Calculated properties

formula; symmetry; system; theory; result
BaNiZnBr6; P312; -; DFT (PBEsol); frequency of the lowest Γ-point optical mode (negative values denote imaginary frequencies) 38.34 cm^-1
Mg2Cu3P; R-3m; cell parameters taken from Mg2Cu3As; MACE-MPA-0 (machine-learned potential); frequency of the lowest Γ-point optical mode (negative values denote imaginary frequencies) 77.71 cm^-1
Ba2RuTlO6; Fm-3m; cell parameters taken from Ba2RuAlO6; MACE-MPA-0 (machine-learned potential); frequency of the lowest Γ-point optical mode (negative values denote imaginary frequencies) -141.7 cm^-1
B4P3Sb; P3m1; -; DFT (r2SCAN); frequency of the lowest Γ-point optical mode (negative values denote imaginary frequencies) 110.5 cm^-1
ordered Ga0.5Al1.5NAs; P3m1; cell parameters taken from GaAl3N2P2; PET-OMat-S (machine-learned potential); frequency of the lowest Γ-point optical mode (negative values denote imaginary frequencies) 44.57 cm^-1
AlNiP; P-6m2; on the lattice of MgNiP; GAM; frequency of the lowest Γ-point optical mode (negative values denote imaginary frequencies) 123.4 cm^-1
Rb4I3BrF4; Amm2; +1.5% uniaxial deformation along [001], cell otherwise fixed; DFT (r2SCAN); "frequency of the lowest Γ-point optical mode (negative values denote imaginary frequencies) 24.23 cm^-1; mean electronic dielectric constant ε_∞ 2.788; polarization-averaged long-wavelength refractive index 1.670"
MgCu2SiSe4; Pmn2_1; uniaxial [010] strain of +2.4%; DFT (r2SCAN); frequency of the lowest Γ-point optical mode (negative values denote imaginary frequencies) 45.00 cm^-1
Ti2CoAl3; R-3m; -; DFT (PBEsol); frequency of the lowest Γ-point optical mode (negative values denote imaginary frequencies) 104.8 cm^-1
LaSeCl; Pmmn; -; rVV10; frequency of the lowest Γ-point optical mode (negative values denote imaginary frequencies) -43.10 cm^-1
BeCd3S4; P-43m; +0.5% biaxial strain in the (001) plane; DFT (r2SCAN); "frequency of the lowest Γ-point optical mode (negative values denote imaginary frequencies) 56.59 cm^-1; mean electronic dielectric constant ε_∞ 5.426; polarization-averaged long-wavelength refractive index 2.329; optical anisotropy Δn (n_e − n_o) -0.007"
barium aluminum tantalate (Ba2AlTaO6); Fm-3m; -; DFT (PBEsol); "frequency of the lowest Γ-point optical mode (negative values denote imaginary frequencies) 135.1 cm^-1; mean electronic dielectric constant ε_∞ 4.704; directionally averaged lattice thermal conductivity κ_L at 300 K 8.741 W/m-K; isotopically pure lattice thermal conductivity κ_pure at 300 K, averaged over x, y and z 8.775 W/m-K; polarization-averaged long-wavelength refractive index 2.169; optical anisotropy Δn (n_e − n_o) 0.000"
zincblende cadmium(II) selenide; -; uniaxial [110] strain of +3%; hybrid DFT (HSE06); frequency of the lowest Γ-point optical mode (negative values denote imaginary frequencies) 156.8 cm^-1
ordered In0.4Al0.6P; I-4m2; under 1 GPa; PBE0; frequency of the lowest Γ-point optical mode (negative values denote imaginary frequencies) 62.27 cm^-1
Pb3Sn2S4Se; R3m; (0001) biaxial strain, ε = +0.8%; DFT (PBEsol); frequency of the lowest Γ-point optical mode (negative values denote imaginary frequencies) 32.05 cm^-1
Ni7Cu; Fm-3m; -; hybrid DFT (HSE06); frequency of the lowest Γ-point optical mode (negative values denote imaginary frequencies) 139.0 cm^-1